First-principles data

1. Fe3PtNi2 [P3m1]: r2SCAN density of states within about 0.2 eV of the Fermi energy 0.877 states/eV per atom, near-EF spin polarization -67.14 %, highest spin magnetic moment among all atomic sites 3.071 Bohr magnetons
2. C40 vanadium disilicide: r²SCAN+SOC density of states within about 0.2 eV of the Fermi energy 0.544 states/eV per atom
3. Y2CuAl3 [Cm, No. 8], (010) facet, 6.6 Å thick: r2SCAN density of states within about 0.2 eV of the Fermi energy 0.582 states/eV per atom
4. LuAgCuAl [F-43m]: MS1 density of states within about 0.2 eV of the Fermi energy 0.364 states/eV per atom, average electron speed at the Fermi level 6.931 10⁵ m/s
5. Ti2Nb [I4/mmm, No. 139]: HSE06 density of states within about 0.2 eV of the Fermi energy 1.312 states/eV per atom, average electron speed at the Fermi level 3.458 10⁵ m/s
6. FrRbO4 [C2/m, No. 12]: HSE06 density of states within about 0.2 eV of the Fermi energy 1.517 states/eV per atom
7. kotulskite (palladium monotelluride): r²SCAN+SOC density of states within about 0.2 eV of the Fermi energy 0.532 states/eV per atom, average electron speed at the Fermi level 5.318 10⁵ m/s
8. CaCuAs [P-6m2]: r2SCAN density of states within about 0.2 eV of the Fermi energy 0.238 states/eV per atom, average electron speed at the Fermi level 4.044 10⁵ m/s
9. La2YBiTe2 [Imm2], +2.4% uniaxial strain along [001], other dimensions held: TM density of states within about 0.2 eV of the Fermi energy 0.569 states/eV per atom
10. UPTe [P4/nmm, No. 129]: AM05+U+SOC density of states within about 0.2 eV of the Fermi energy 0.323 states/eV per atom, highest spin magnetic moment among all atomic sites 1.448 Bohr magnetons, largest absolute orbital contribution to an atom's magnetic moment 3.455 Bohr magnetons; vs expt.: UPTe (UGeTe type, I4/mmm): ordered moment = 1.4 μB (for U)
11. CoGeSTe [Cm]: PBEsol density of states within about 0.2 eV of the Fermi energy 0.526 states/eV per atom
12. MgPt2Al [P4/mmm, No. 123], (110) facet, 4.1 Å thick: HSE12s+SOC density of states within about 0.2 eV of the Fermi energy 0.400 states/eV per atom